tetragonal ZnCo4O5 (No. 119) by r2SCAN+U => cell volume 237.2 Å³, number of atoms in the cell 20
Ta8Ni3Pt (I4/m) by DFT (r2SCAN) => cell volume 767.9 Å³, number of formula units Z 4
CsCoO2 (P4/nmm) by MACE-MPA-0+D3(BJ) (machine-learned potential) (remark: not the ground state) => cell volume 139.5 Å³, number of formula units Z 2
orthorhombic Al2RhSe5 (No. 31) by r2SCAN+rVV10 => cell volume 1864 Å³, number of formula units Z 10, volume per atom 23.30 Å³
Zr3Au3Cu2 (P-62m) by HSEsol => cell volume (8 atoms) 140.4 Å³
BaPbO3 (Imma) by MACE-MPA-0 (machine-learned potential) => cell volume (Z = 4) 328.3 Å³, volume per atom 16.42 Å³
orthorhombic Cs3H2F (No. 71) by hybrid DFT (HSE06) => cell volume 369.3 Å³, number of atoms in the cell 12
MgCd4O5 (I4/m) by MACE-MPA-0 (machine-learned potential) => cell volume (20 atoms) 257.1 Å³, volume per atom 12.85 Å³
Sn5C4Ge (P3m1) by DFT (LDA) => cell volume 176.5 Å³, number of formula units Z 1, volume per atom 17.65 Å³
monoclinic BiAlTe3 (No. 11) by r2SCAN+rVV10 => cell volume (Z = 2) 366.4 Å³
tetragonal Ti5CuZn2 (No. 139) by DFT (r2SCAN) => cell volume 249.4 Å³, number of atoms in the cell 16
LuBi(PO4)2 (I-4m2) by r2SCAN+rVV10 => cell volume (24 atoms) 291.6 Å³
rhombohedral Zn2PBr (No. 160) by PBE+D3(BJ) => cell volume (hexagonal axes) 279.8 Å³, number of formula units Z 3, volume per atom 23.32 Å³
LiCuTi4S8 (F-43m) by GFN1-xTB (tight binding) => cell volume (56 atoms) 971.1 Å³, volume per atom 17.34 Å³
orthorhombic RuC2 (No. 71) by MACE-MPA-0 (machine-learned potential) => cell volume 56.92 Å³, number of formula units Z 2
tetragonal LaCrCl5F (No. 107) by PBEsol+U => cell volume (Z = 2) 469.5 Å³
orthorhombic Y3SeP2 (No. 71) by PET-OMat-S (machine-learned potential) => cell volume 277.9 Å³, number of formula units Z 2, volume per atom 23.16 Å³
Na2FeCuAs2 (P-4m2) by DFT (r2SCAN) => cell volume 112.7 Å³, number of atoms in the cell 6, volume per atom 18.79 Å³
trigonal Ti3TaSe8 (No. 164) by rev-vdW-DF2 => cell volume 258.7 Å³, number of atoms in the cell 12
hexagonal LuIrAl (No. 189) by SevenNet-l3i5 (machine-learned potential) (remark: doubtful: it relaxed to a cell whose proportions differ from the given one's by over 8%) => cell volume 167.3 Å³, number of atoms in the cell 9, volume per atom 18.59 Å³
Ca4Pd (Pm-3m) by HISS => cell volume 191.5 Å³, number of atoms in the cell 5
MoSi2-type Cr2Al by SCAN => cell volume (6 atoms) 73.11 Å³
niobium indium carbide MAX phase (No. 194) by DFT (PBEsol) => cell volume 123.9 Å³, number of atoms in the cell 8
hexagonal CuYSn (No. 186) by hybrid DFT (HSE06) => cell volume (6 atoms) 129.9 Å³
hexagonal Hf4InGaO2 (No. 187) by r2SCAN-L => cell volume 127.5 Å³, number of formula units Z 1
NaBiF4 (Pmn21) by hybrid DFT (HSE06) => cell volume (Z = 2) 167.9 Å³
orthorhombic ZrIr2In (No. 47) by DFT (LDA) => cell volume (Z = 1) 66.77 Å³
tetragonal CsYSn2O6 (No. 121) by DFT (PBEsol) => cell volume (20 atoms) 269.8 Å³
trigonal Mg4PbSiO8 (No. 156) by TPSS => cell volume (14 atoms) 164.4 Å³
monoclinic TaNbSi2N6 (No. 6) by DFT (r2SCAN) => cell volume 233.2 Å³, number of formula units Z 2
rhombohedral Al2GeSiTe6 (No. 148) by r2SCAN+rVV10 => cell volume (hexagonal axes) 1754 Å³, number of atoms in the cell 60
tetragonal TaTi2O6 (No. 136) by r2SCAN+D3(BJ)-ATM => cell volume (Z = 2) 196.6 Å³